tetragonal Ag4AlSn [#123]; r²SCAN; absorption of a small sphere in water (400 to 700 nm): 12 μm²/μm³; absorption of a small sphere in water (700 to 1350 nm): 2.6 μm²/μm³
tetragonal PrNi9Si2 [#141]; r²SCAN; absorption of a small sphere in water (400 to 700 nm): 17 μm²/μm³; absorption of a small sphere in water (700 to 1350 nm): 3.4 μm²/μm³
hexagonal Lu2TlC [#194]; r²SCAN; absorption of a small sphere in water (400 to 700 nm): 24 μm²/μm³; absorption of a small sphere in water (700 to 1350 nm): 5.8 μm²/μm³
hexagonal Mg6IrIn2 [#189]; r²SCAN; absorption of a small sphere in water (400 to 700 nm): 13 μm²/μm³; absorption of a small sphere in water (700 to 1350 nm): 3.5 μm²/μm³
monoclinic TiNb3In [#12]; r²SCAN; absorption of a small sphere in water (400 to 700 nm): 12 μm²/μm³; absorption of a small sphere in water (700 to 1350 nm): 4.0 μm²/μm³
BaTiPt [P4/nmm]; r²SCAN; absorption of a small sphere in water (400 to 700 nm): 19 μm²/μm³; absorption of a small sphere in water (700 to 1350 nm): 6.5 μm²/μm³
Sc4In3Sn [Pmm2]; r²SCAN; absorption of a small sphere in water (400 to 700 nm): 19 μm²/μm³; absorption of a small sphere in water (700 to 1350 nm): 7.6 μm²/μm³
monoclinic Er10Ru10C19 [#8]; r²SCAN; absorption of a small sphere in water (400 to 700 nm): 11 μm²/μm³; absorption of a small sphere in water (700 to 1350 nm): 5.4 μm²/μm³